Simulation summary

Compound & Symmetry & Method & Distance to the convex hull [meV per atom] & Energy of cohesion [eV atom⁻¹] & N(EF) [per eV per atom] & Bare linear specific-heat coefficient γb [mJ/(mol K²)] & Theoretical density [g/cm3] \\
\hline
NbRuRhPd & Pmmm & r2SCAN meta-GGA & 53 & 5.92 & 0.67 & 6.28 & 11.41 \\
TiCu5In2 & P4/mmm & r2SCAN meta-GGA & 57 & 3.66 & 0.33 & 6.16 & 8.52 \\
Ba6PdAg & P-31c & r2SCAN meta-GGA & 14 & 2.63 & 0.71 & 13.44 & 4.02 \\
Ca5Ga4 & C2/m & r2SCAN meta-GGA & 33 & 2.89 & 0.58 & 12.24 & 3.24 \\